Compound  Symmetry  Theory  Remark  Curie–Weiss temperature [K]  expt.
TlNi3O6  C2/m, No. 12  r2SCAN+U  -  54  -
La2FeAlO6  R-3, No. 148  r2SCAN+U  -  -67  -
B20 iron monogermanide  P213, No. 198  r²SCAN  With all its spins parallel, the crystal lies 16 meV per spin above this order in r2SCAN, which is far more than in the model. So its spins don't follow the model, and none of these values can be relied on  450  FeGe (CoSn type (B35), P6/mmm): Curie-Weiss temperature = 220 K
Ba3CoSb2O9  P-3m1, No. 164  r2SCAN+U  -  -63  -
CuZnGe2O6  C2/c, No. 15  r2SCAN+U  -  -5.0  -
KSrMnO4  P212121, No. 19  r2SCAN+U  -  3.8  -
SrRhV2O8  P-3m1, No. 164  r²SCAN  -  248  -
Nb6FeCo  Pm-3  r²SCAN  -  -266  -